DFT results

Crystal  Space group  Case  Method  Remark  Result
MgCo2Cl6  C2/m, no. 12  -  r2SCAN+U+rVV10  -  net magnetic moment 0.0 μB per atom
MgIrAgAl  F-43m, no. 216  lattice parameters set to MgIrRhAl values  rev-vdW-DF2  without LO-TO splitting  highest zone-center phonon frequency 353 cm⁻¹
Sn(SO4)2·2H2O  P2_1/c, no. 14  119Sn Mössbauer spectrum  r2SCAN+rVV10  -  isomer shift against CaSnO3 or SnO2 (Sn) -0.12 mm/s; quadrupole splitting (Sn) -0.33 mm/s; field gradient Vzz (Sn) 3.58 ×10²¹ V/m²; field gradient's asymmetry (Sn) 0.87
cubic perovskite RbHgF3  -  -  r2SCAN  -  shear modulus 16.1 GPa; Young's modulus 44.4 GPa; Poisson ratio 0.38; density 6.09 g/cm³; hydrostatic bulk modulus 60.5 GPa; universal anisotropy index 1.9
PtSi3As2  P1, no. 1  hole carriers  HSE06 with spin–orbit coupling  -  highest power factor over relaxation time (300 K) 14 ×10¹⁰ W/(m K² s); highest power factor over relaxation time (600 K) 35 ×10¹⁰ W/(m K² s); highest power factor over relaxation time (900 K) 54 ×10¹⁰ W/(m K² s)
NaCrSe2  P-3m1  at 1.5 GPa  DSH  -  calculated band gap 1.9 eV
CaTaB4  P6/mmm, no. 191  -  r2SCAN  -  density 7.06 g/cm³; energy above competing phases -9 meV/atom; cohesive energy 6.40 eV/atom; states at Fermi level 0.30 per eV per atom
CaPaAsO2  I4mm, no. 107  -  r2SCAN shifted to the HSE06 gap  -  calculated onset above band gap 0.14 eV; direct absorption at 589 nm 40 per μm; efficiency of an ideal solar cell 0.5 μm thick by direct absorption 21.9 %
Ba3Sn2P4  P2_1/c, no. 14  silicon atom occupying a phosphorus lattice site, 4e site at (0.47, 0.07, 0.28), most favorable growth conditions for the defect  r2SCAN+rVV10 with HSE06 band edges  further charges may be stable  formation energy with Fermi level at valence band top (charge 0) 1.73 eV; formation energy with Fermi level at valence band top (charge -1) 2.34 eV
Ca5Pd2Ga  I4/mcm, no. 140  -  r2SCAN  -  shear modulus 19.9 GPa; Young's modulus 50.9 GPa; Poisson ratio 0.28; density 3.70 g/cm³; hydrostatic bulk modulus 38.7 GPa; universal anisotropy index 0.51
CaLaBi  I4/mmm  -  r2SCAN+rVV10  -  net magnetic moment 0.0 μB per atom
KSn2(PO4)3  R-3c, no. 167  -  r2SCAN  -  gap slope with pressure 103 meV/GPa; calculated gap slope with log volume -13.9 eV; calculated least direct gap slope with log volume -13.9 eV; hydrostatic bulk modulus 136 GPa
Fe6Ni2N  P4/mmm, no. 123  double counting: fixed, bands: r2scan, kelvin: 600  r2SCAN+DMFT at 600 K with a fixed double counting, paramagnetic  -  paramagnet's gap by DMFT 0.0 eV; paramagnet's largest lasting local moment along one axis by DMFT 2.33 μB; largest instantaneous local moment along one axis by DMFT 2.66 μB
SrCa2LaNi  P4/mmm, no. 123  -  AM05  -  calculated band gap 0.0 eV
Sr5CaO6  C2/m, no. 12  hole carriers  r2SCAN with spin–orbit coupling  -  highest power factor over relaxation time (300 K) 43 ×10¹⁰ W/(m K² s); highest power factor over relaxation time (600 K) 74 ×10¹⁰ W/(m K² s); highest power factor over relaxation time (900 K) 81 ×10¹⁰ W/(m K² s)
MgFeAl4  Pmma  -  r2SCAN  -  net magnetic moment 0.2 μB per atom